Simulation summary

## BaSi2O5 (100) [Pnma]/Ag2BaGeS4 (100) [I-42m]
r²SCAN+rVV10 results
work per unit area to separate the interface into two free surfaces: 0.25 J/m2
minimum distance across the interface d_min: 3.16 angstrom
interfacial dipole shift: -0.01 eV

## GaNiV4 (space group Cmmm, orthorhombic), (010) surface plane, 6.2 Å thick film
r²SCAN results
DOS within ~0.2 eV of EF: 1.496 states/eV per atom

## TiNi4Ga (space group Cmmm), on the lattice of ScNi4Ga
LDA results
DOS within ~0.2 eV of EF: 0.840 states/eV per atom

## Nb2Li8O9 (space group P-1, triclinic), Va_Li, Wyckoff 2i, x = 0.45, y = 0.12, z = 0.26, growth conditions giving the defect its lowest formation energy
r²SCAN with HSE06 band edges results
ΔHf (EF = E_VBM + Eg/2): 0.86 eV

## Sc2Se3 (space group R-3, rhombohedral)
GGA-PBEsol results
effective mass of electrons: 0.95 m_e

## alpha-TeO2 (space group P41212)
r²SCAN shifted to the HSE06 gap results
refractive index at 589 nm (E ⊥ c): 2.24
refractive index along the c axis at 589 nm: 2.37
observed: refractive index = 2.208 (at 1000 nm, in the basal plane), refractive index = 2.43 (paratellurite, single crystal, at 589.3 nm, along c)

## Ru2Si3 (space group Pbcn, orthorhombic), N_Si, Wyckoff 8d, x = 0.13, y = 0.4, z = 0.4
r²SCAN with HSE06 band edges results
remark: further charges may be stable
(+/-) level relative to the valence band maximum: 0.51 eV
(+/-) level's depth below the conduction band minimum: 0.59 eV
(-/3-) level relative to the valence band maximum: 0.66 eV
(-/3-) level's depth below the conduction band minimum: 0.44 eV

## HgNaKF6 (space group P312, trigonal)
SOGGA results
average volume per atom: 18.0 Å³ per atom

## AlInTiHf (space group P4mm, tetragonal), neutral Va_Al, 32-atom supercell, referenced to the pure elements
r²SCAN results
energy of formation: 3.23 eV

## CaCO3 (space group P-1, triclinic)
r²SCAN results
effective mass of electrons: 1.70 m_e

## orthorhombic SnCd2O4, (010) surface plane
band alignment in G0W0 (on r²SCAN's bands) results
surface IP (G0W0): 7.30 eV
G0W0 electron affinity of the most stable surface: 5.09 eV

## Al2Si2O7 (space group C2/c, monoclinic)
a photodiode's simulation (drift-diffusion, with HSE06's gap and AMSET on r²SCAN's bands) results
η × f_3dB: 0.00 GHz
quantum efficiency η at λ = 193 nm: 0.00 %